{"formula": "hexagonal Mn5Ge3", "sg": "#193", "xc": "r²SCAN+DMFT at 600 K with a fixed double counting", "spectral weight on magnetic ions normalised to the total at the poorer edge of the DMFT energy gap, assigned 0 if there is no gap or a broad band sets it [%]": 0.00, "average long-lived magnetic moment of the Mn atoms from DMFT [Bohr magnetons]": 2.58}
{"formula": "rhombohedral Co2Cu3", "sg": "#166", "case": "double counting: fixed, bands: r2scan, kelvin: 300", "xc": "r²SCAN+DMFT at 300 K with a fixed double counting", "spectral weight on magnetic ions normalised to the total at the poorer edge of the DMFT energy gap, assigned 0 if there is no gap or a broad band sets it [%]": 0.00}
{"formula": "tetragonal Sr3Ru2O7", "sg": "#139", "case": "u: 4.2, double counting: following, bands: r2scan, kelvin: 600", "xc": "r²SCAN+DMFT at 600 K with U = 4.2 eV", "spectral weight on magnetic ions normalised to the total at the poorer edge of the DMFT energy gap, assigned 0 if there is no gap or a broad band sets it [%]": 0.00}
{"formula": "monoclinic CoPd4B", "sg": "#12", "case": "double counting: fixed, bands: pbesol, kelvin: 600", "xc": "PBEsol+DMFT at 600 K with a fixed double counting", "spectral weight on magnetic ions normalised to the total at the poorer edge of the DMFT energy gap, assigned 0 if there is no gap or a broad band sets it [%]": 0.00}
{"formula": "monoclinic Ca2TaMoO6", "sg": "#14", "case": "double counting: following, kelvin: 600", "xc": "r²SCAN+DMFT at 600 K", "spectral weight on magnetic ions normalised to the total at the poorer edge of the DMFT energy gap, assigned 0 if there is no gap or a broad band sets it [%]": 69}
{"formula": "LaRu4P12", "sg": "Im-3", "xc": "r²SCAN+DMFT at 600 K with a fixed double counting", "spectral weight on magnetic ions normalised to the total at the poorer edge of the DMFT energy gap, assigned 0 if there is no gap or a broad band sets it [%]": 0.00}
{"formula": "Nb8V3N12", "sg": "R-3m", "case": "double counting: following, bands: r2scan, kelvin: 600", "xc": "r²SCAN+DMFT at 600 K", "spectral weight on magnetic ions normalised to the total at the poorer edge of the DMFT energy gap, assigned 0 if there is no gap or a broad band sets it [%]": 0.00}
{"formula": "TaWMn4Al4Si8", "sg": "Cmmm", "case": "double counting: fixed, bands: pbesol, kelvin: 600", "xc": "PBEsol+DMFT at 600 K with a fixed double counting", "spectral weight on magnetic ions normalised to the total at the poorer edge of the DMFT energy gap, assigned 0 if there is no gap or a broad band sets it [%]": 0.00}
{"formula": "monoclinic HfTi3O8", "sg": "#13", "xc": "r²SCAN+DMFT at 600 K", "spectral weight on magnetic ions normalised to the total at the poorer edge of the DMFT energy gap, assigned 0 if there is no gap or a broad band sets it [%]": 0.00}
{"formula": "tetragonal SrRuN", "sg": "#131", "case": "double counting: following, bands: pbesol, kelvin: 600", "xc": "PBEsol+DMFT at 600 K", "spectral weight on magnetic ions normalised to the total at the poorer edge of the DMFT energy gap, assigned 0 if there is no gap or a broad band sets it [%]": 0.00}
{"formula": "monoclinic La3Co2Ga3", "sg": "#12", "xc": "r²SCAN+DMFT at 600 K with a fixed double counting", "spectral weight on magnetic ions normalised to the total at the poorer edge of the DMFT energy gap, assigned 0 if there is no gap or a broad band sets it [%]": 0.00}
{"formula": "cubic Ni3S4", "sg": "#227", "case": "u: 12.0, double counting: fixed, kelvin: 600", "xc": "PBEsol+DMFT at 600 K with U = 12 eV and a fixed double counting", "spectral weight on magnetic ions normalised to the total at the poorer edge of the DMFT energy gap, assigned 0 if there is no gap or a broad band sets it [%]": 0.00}
{"formula": "TbCuO3", "sg": "Pnma", "case": "u: 13.0, double counting: following, kelvin: 600", "xc": "r²SCAN+DMFT at 600 K with U = 13 eV", "remark": "4f levels left out", "spectral weight on magnetic ions normalised to the total at the poorer edge of the DMFT energy gap, assigned 0 if there is no gap or a broad band sets it [%]": 0.00}
{"formula": "monoclinic Li2FeO3", "sg": "#12", "case": "double counting: following, bands: pbesol, kelvin: 600", "xc": "PBEsol+DMFT at 600 K", "spectral weight on magnetic ions normalised to the total at the poorer edge of the DMFT energy gap, assigned 0 if there is no gap or a broad band sets it [%]": 30}
{"formula": "orthorhombic YFe2SiC", "sg": "#63", "case": "u: 7.9, j: 0.97, double counting: fixed, bands: r2scan, kelvin: 600", "xc": "r²SCAN+DMFT at 600 K with U = 7.9 eV, J = 0.97 eV and a fixed double counting", "spectral weight on magnetic ions normalised to the total at the poorer edge of the DMFT energy gap, assigned 0 if there is no gap or a broad band sets it [%]": 0.00}
{"formula": "cubic CuMn5Te8", "sg": "#216", "case": "double counting: fixed, kelvin: 600", "xc": "r²SCAN+DMFT at 600 K with a fixed double counting", "spectral weight on magnetic ions normalised to the total at the poorer edge of the DMFT energy gap, assigned 0 if there is no gap or a broad band sets it [%]": 0.00}
{"formula": "orthorhombic ScTi2N2", "sg": "#71", "xc": "PBEsol+DMFT at 600 K with a fixed double counting", "spectral weight on magnetic ions normalised to the total at the poorer edge of the DMFT energy gap, assigned 0 if there is no gap or a broad band sets it [%]": 0.00}
{"formula": "NbCoPd4", "sg": "Amm2", "case": "double counting: fixed, bands: r2scan, kelvin: 600", "xc": "r²SCAN+DMFT at 600 K with a fixed double counting", "spectral weight on magnetic ions normalised to the total at the poorer edge of the DMFT energy gap, assigned 0 if there is no gap or a broad band sets it [%]": 0.00}